r2SCAN+rVV10 gives a (112̄0)-oriented surface of trigonal CdMg₄Te₅ (space group P3m1, No. 156) (outermost layer CdMg4Te5, subsurface CdMg4Te5) an outward displacement of the outermost Mg atoms relative to the slab centre of -0.54 Å and an outward displacement of the outermost Cd atoms relative to the slab centre of -0.54 Å.

r2SCAN+rVV10 predicts that a (010)-oriented surface of orthorhombic NbAg₃Se₂S₂ (space group Cmm2, No. 35) (outermost layer a half-occupied layer of Ag, subsurface S) has an outward displacement of the outermost Ag atoms relative to the slab centre of -0.65 Å.

DFT-r2SCAN gives a (201)-oriented surface of tetragonal FeTa₂B₂ (space group P4/mbm, No. 127) (outermost layer B, subsurface Ta) an outward displacement of the outermost B atoms relative to the slab centre of -0.06 Å.

r2SCAN+rVV10 gives the (100) surface of SrLaAuTe2S (space group Cmcm) (ending in SrLaAuTe2S over SrLaAuTe2S) an outward displacement of the outermost Sr atoms relative to the slab centre of -0.24 Å, an outward displacement of the outermost S atoms relative to the slab centre of 0.03 Å, an outward displacement of the outermost La atoms relative to the slab centre of -0.20 Å, an outward displacement of the outermost Te atoms relative to the slab centre of 0.17 Å and an outward displacement of the outermost Au atoms relative to the slab centre of -0.52 Å.